Simulation summary

Q: What does DFT-PBEsol give for cubic Lu3InC (Pm-3m, #221)?
A: The cell volume V (5 atoms) is 105.1 Å³.

Task: estimate the DFT (LDA) result for Se (C2/m).
Answer: volume of the unit cell 133.6 Å³ and number of atoms in the cell 6

Task: estimate the DFT-r2SCAN result for tetragonal Cu2GeSiAs4 (I-4, #82).
Answer: unit cell volume 332.8 Å³ and number of formula units Z 2

Q: What does DFT-PBE give for monoclinic Y2Sc3InN6 (Cm, #8)?
A: The unit cell volume is 309.4 Å³ and the number of formula units Z is 2.

Q: What does DFT-r2SCAN give for hexagonal ordered Zr0.5Ti0.5N (P-6m2, #187)?
A: The conventional cell volume is 43.27 Å³, the number of atoms in the cell is 4 and the volume per atom is 10.82 Å³.

Task: estimate the PBE+U result for orthorhombic SrGdO2Br (Cmcm, #63).
Answer: volume of the unit cell (20 atoms) 451.6 Å³

Q: What does PET-OMat-S (machine-learned potential) give for tetragonal LuAu2 (I4/mmm, #139)?
A: The unit cell volume (6 atoms) is 120.4 Å³.

Task: estimate the DFT-r2SCAN result for YPdSb (P4/nmm).
Answer: unit cell volume 136.4 Å³ and number of formula units Z 2

Task: estimate the DFT-PBEsol result for Ni4InAuZn2 (Cmmm).
Answer: cell volume V (16 atoms) 207.0 Å³

Q: What does BEEF-vdW give for HfSn2Se6 (R-3)?
A: The conventional cell volume (hexagonal axes) is 796.2 Å³ and the number of atoms in the cell is 27.

Task: estimate the DFT-r2SCAN result for Mg2TiVN4 (R-3m).
Answer: unit cell volume (hexagonal axes) 228.0 Å³, number of atoms in the cell 24 and volume per atom 9.500 Å³

Q: What does DFT-r2SCAN give for orthorhombic Sc3Ni (Pnma, #62)?
A: The cell volume is 328.2 Å³, the number of atoms in the cell is 16 and the volume per atom is 20.51 Å³.